## Cd2 In2 La1 Y1 (P3m1, trigonal)
phonons alone in PBEsol, at 300 K results
electron mean free path at 300 K: 23.2 nm

## As2 Mn2 Pb1 (P-3m1, trigonal)
r2SCAN+rVV10 results
mean atomic volume: 22.4 Å³ per atom

## S1 Se1 W1 (Cm, monoclinic), 2D sheet, 2-layer-thick film
rev-vdW-DF2 results
cleavage energy E_cl: 0.37 J m⁻²

## HfSeTe (P3m1), sheet, 2 layers
PBE+D3(BJ) results
cleavage energy E_cl: 0.48 J m⁻²

## LiReO2F4 (C2221)
r2SCAN results
mean atomic volume: 15.0 Å³ per atom

## Ca1 Mn1 Pb2 (I4/mmm, tetragonal), cell parameters taken from SrMnPb2
PBE results
magnetic moment per atom: 0.95 Bohr magnetons per atom

## Ac1 Cl2 H1 (P6_3/mmc, hexagonal)
DD-r2SCANH with spin-orbit coupling results
lowest direct band-to-band transition energy minus band gap in DD-r2SCANH: 0.37 eV

## Cd1 Pt1 Sn1 (R-3m, rhombohedral)
r2SCAN results
mean atomic volume: 21.8 Å³ per atom

## Ge1 Hf1 Ni1 (F-43m, cubic), -2.4% equibiaxial strain in (001)
PBEsol results
theoretical density: 10.96 g/cm³
mean nearest-neighbour distance: 2.481 Å
d_min(Ni–first shell): 2.481 Å
d_max from Ni to its first coordination shell: 2.481 Å
strain component in the direction normal to (001): 1.927 %

## Cr1 Nb3 S6 (P6_322, hexagonal), neutral Nb vacancy (V_Nb) (site 1 of 2), 40-site supercell
PBEsol results
D(E) averaged from about 0.4 eV below to about 0.4 eV above E_F: 0.274 states/eV per atom
spin polarization ratio near the Fermi energy: 31.08 %
net magnetic moment of the simulation cell (spin only): 10.19 Bohr magnetons
largest on-site spin moment: 2.446 Bohr magnetons

## S4 Sn1 Ti1 (P2/m, monoclinic), cell parameters taken from ZrSnS4
SCAN results
D(E) averaged from about 0.2 eV below to about 0.2 eV above E_F: 0.131 states/eV per atom

## H1 Mn1 O4 Sn1 (Cc, monoclinic)
r2SCAN+rVV10 results
calculated E_g^dir: 1.13 eV

## HgZnAsO4 (P-1)
r2SCAN+rVV10 results
theoretical density: 6.85 g/cm³
E_compound − E_competing phases: 9 meV atom⁻¹
E_coh: 3.70 eV/atom

## antiperovskite CdCNi3
PBEsol results
theoretical density: 9.014 g/cm³
mean nearest-neighbour distance: 2.063 Å
lattice parameter along the a axis: 3.811 Å
average of the 12 shortest interatomic distances from the Cd site: 2.695 Å
measured: a = 3.844 Å (cubic anti-perovskite)

## LaScO3 (P-6m2)
PBEsol results
stiffness matrix element C13: 51.87 GPa
stiffness matrix element C33: 343.6 GPa
stiffness matrix element C44: 23.90 GPa
Poisson's ratio (Voigt–Reuss–Hill average): 0.355
polycrystalline longitudinal elastic wave velocity v_l: 6.286 km s⁻¹
polycrystalline transverse sound velocity: 2.980 km s⁻¹

## In1 Li1 Zn1 (Pnma, orthorhombic)
r2SCAN results
magnetic moment per atom: 0.00 Bohr magnetons per atom